We ran r2SCAN on orthorhombic NbRuB3 (niobium ruthenium boride) (Cmcm) and found that its hull distance is 0.0 meV per atom, its crystal binding energy relative to isolated atoms is 6.86 eV per atom, its total density of states (TDOS) at E_F is 0.36 per eV per atom, its bare electronic specific heat coefficient γ is 4.25 mJ/(mol K²) and its D_calc is 7.98 g/cm^3. When cubic HfNiCuIn intermetallic (F-43m) is calculated with PBEsol, the lowest optical-branch frequency at the BZ center (negative for an imaginary mode) is 132.3 cm^-1, the mean linear expansion coefficient α at room temperature is 11.92 ppm/°C, the overall Grueneisen parameter (T = 300 K) is 2.049, the heat capacity at room temperature under constant pressure is 99.32 J/(mol K) and the entropy S at T = 298.15 K is 152.32 J/(mol K). We ran PBEsol+DMFT on trigonal Co2Si3 (cobalt silicide) (P-3m1) and found that its Sommerfeld coefficient γ is 4.580 mJ/(mol K²). We ran PBEsol+DMFT on CoAgRu (P2/m) and found that its Sommerfeld coefficient γ is 42.36 mJ/(mol K²). We ran r2SCAN on cubic Ba2HfPdO6 (barium hafnium palladium oxide) (Fm-3m) and found that its lowest optical-branch frequency at the BZ center (negative for an imaginary mode) is 124.0 cm^-1, its mean linear expansion coefficient α at room temperature is 7.833 ppm/°C, its overall Grueneisen parameter (T = 300 K) is 1.610, its heat capacity at room temperature under constant pressure is 205.4 J/(mol K) and its entropy S at T = 298.15 K is 227.5 J/(mol K). When CeN (Fm-3m) is calculated with r2SCAN, the isochoric heat capacity C_V at T = 50 K is 9.4 J/(mol K), the isochoric heat capacity C_V at T = 100 K is 25.4 J/(mol K), the isochoric heat capacity C_V at T = 200 K is 40.6 J/(mol K), the isochoric heat capacity C_V at T = 298 K is 45.2 J/(mol K), the isochoric heat capacity C_V at T = 600 K is 48.6 J/(mol K) and the isochoric heat capacity C_V at T = 1000 K is 49.4 J/(mol K). As measured, it has a heat capacity of 11.589 cal/(mol K) (293 K). We ran PBEsol+DMFT on Hf2VS6 (R-3) (+1.5% biaxial strain in the (0001) plane) and found that its Sommerfeld coefficient γ is 49.149 mJ/(mol K²). We ran r2SCAN on orthorhombic Mg5PdAg6 intermetallic (Immm) and found that its hull distance is 54 meV per atom, its crystal binding energy relative to isolated atoms is 2.70 eV per atom, its total density of states (TDOS) at E_F is 0.27 per eV per atom, its bare electronic specific heat coefficient γ is 7.7 mJ/(mol K²) and its D_calc is 6.91 g/cm^3. We ran r2SCAN on HfZnGe2 (P4/nmm) and found that its hull distance is 6 meV per atom, its crystal binding energy relative to isolated atoms is 4.25 eV per atom, its total density of states (TDOS) at E_F is 0.15 per eV per atom, its bare electronic specific heat coefficient γ is 1.44 mJ/(mol K²), its D_calc is 9.56 g/cm^3 and its formation energy per atom including spin-orbit coupling is -0.352 eV per atom. We ran r2SCAN on Mn6Ni16As7 (Fm-3m) and found that its hull distance is 4 meV per atom, its crystal binding energy relative to isolated atoms is 4.23 eV per atom, its total density of states (TDOS) at E_F is 0.42 per eV per atom, its bare electronic specific heat coefficient γ is 28.7 mJ/(mol K²) and its D_calc is 8.33 g/cm^3. We ran PBEsol+DMFT on the (100) tetragonal SrCo2GeP surface (I4mm) (5.7 Å thin film) and found that its Sommerfeld coefficient γ is 11.675 mJ/(mol K²). We ran PET-OMAD-S (machine-learned potential) on YTlTe2 (C2/m) and found that its mean linear expansion coefficient α at room temperature is 19.39 ppm/°C, its overall Grueneisen parameter (T = 300 K) is 1.647, its heat capacity at room temperature under constant pressure is 100.84 J/(mol K) and its entropy S at T = 298.15 K is 201.80 J/(mol K). We ran r2SCAN on monoclinic La3Au4In7 intermetallic (C2/m) and found that its hull distance is 0.0 meV per atom, its crystal binding energy relative to isolated atoms is 3.71 eV per atom, its total density of states (TDOS) at E_F is 0.37 per eV per atom, its bare electronic specific heat coefficient γ is 12.2 mJ/(mol K²), its D_calc is 9.78 g/cm^3 and its formation energy per atom including spin-orbit coupling is -0.711 eV per atom. We ran r2SCAN on rhombohedral Hf2CP (R-3m) and found that its hull distance is 62 meV per atom, its crystal binding energy relative to isolated atoms is 7.13 eV per atom, its total density of states (TDOS) at E_F is 0.29 per eV per atom, its bare electronic specific heat coefficient γ is 2.72 mJ/(mol K²), its D_calc is 11 g/cm^3 and its formation energy per atom including spin-orbit coupling is -1.197 eV per atom. When tetragonal FePdPtAg intermetallic (P4mm) is calculated with r2SCAN, the hull distance is 33 meV per atom, the crystal binding energy relative to isolated atoms is 4.51 eV per atom, the total density of states (TDOS) at E_F is 0.46 per eV per atom, the bare electronic specific heat coefficient γ is 4.32 mJ/(mol K²), the D_calc is 12.78 g/cm^3 and the formation energy per atom including spin-orbit coupling is -0.165 eV per atom. We ran PBEsol+DMFT on hexagonal Cr3Sn intermetallic (P63/mmc) and found that its Sommerfeld coefficient γ is 16.492 mJ/(mol K²). We ran r2SCAN+rVV10 on SmBr3 (Cmcm) and found that its vibrational entropy S_vib at T = 50 K is 26.8 J/(mol K), its vibrational entropy S_vib at T = 100 K is 71.2 J/(mol K), its vibrational entropy S_vib at T = 200 K is 131.6 J/(mol K), its vibrational entropy S_vib at T = 298 K is 170.0 J/(mol K), its vibrational entropy S_vib at T = 600 K is 238.8 J/(mol K) and its vibrational entropy S_vib at T = 1000 K is 289.2 J/(mol K). We ran r2SCAN+rVV10 on monoclinic NiPtSe4 (nickel platinum selenide) (P2/m) and found that its hull distance is 19 meV per atom, its crystal binding energy relative to isolated atoms is 4.02 eV per atom, its total density of states (TDOS) at E_F is 0.32 per eV per atom, its bare electronic specific heat coefficient γ is 4.50 mJ/(mol K²), its D_calc is 8.10 g/cm^3 and its formation energy per atom including spin-orbit coupling is -0.371 eV per atom. When CdAlBiSe (R3m) is calculated with r2SCAN, the entropy S at T = 298.15 K is 160.88 J/(mol K). When tetragonal AgZn2GaS4 (silver zinc gallium sulfide) (I-42m) is calculated with r2SCAN, the isochoric heat capacity C_V at T = 50 K is 55.2 J/(mol K), the isochoric heat capacity C_V at T = 100 K is 107.2 J/(mol K), the isochoric heat capacity C_V at T = 200 K is 162.4 J/(mol K), the isochoric heat capacity C_V at T = 298 K is 180.8 J/(mol K), the isochoric heat capacity C_V at T = 600 K is 194.4 J/(mol K) and the isochoric heat capacity C_V at T = 1000 K is 197.6 J/(mol K). We ran r2SCAN on orthorhombic La3Rh4Ge4 (lanthanum rhodium germanide) (Immm) and found that its hull distance is 0.0 meV per atom, its crystal binding energy relative to isolated atoms is 5.45 eV per atom, its total density of states (TDOS) at E_F is 0.48 per eV per atom, its bare electronic specific heat coefficient γ is 12.5 mJ/(mol K²) and its D_calc is 8.24 g/cm^3. Experimentally, La3Rh4Ge4 (Immm) has a density of 8.32 g/cm³ (U3Ni4Si4 type). When monoclinic Hf2CoSb (hafnium cobalt antimonide) (P21/m) is calculated with PBEsol+DMFT, the Sommerfeld coefficient γ is 6.672 mJ/(mol K²). We ran PBEsol+DMFT on hexagonal Ti2AlN (titanium aluminum nitride) (P63/mmc) and found that its Sommerfeld coefficient γ is 5.592 mJ/(mol K²). In the lab, it shows a Sommerfeld coefficient of 5.92 mJ/(mol K²) (MAX phase, low-temperature heat capacity). When ScHfTi2C4 (P2/m) is calculated with PBEsol+DMFT, the Sommerfeld coefficient γ is 5.616 mJ/(mol K²).